Calculated properties

Calculations on CaMgNbO4F (C2/c) with r2SCAN yield an energy above the convex hull of 61 meV atom⁻¹, a cohesion energy of 6.05 eV atom⁻¹ and a crystal density of 3.75 g/cm3.